SevenNet-l3i5+D3(BJ) (machine-learned potential) predicts that SrTiO₃ (space group R3m, no. 160) has a relative total energy (P4mm phase taken as zero) of -0.02 meV/atom.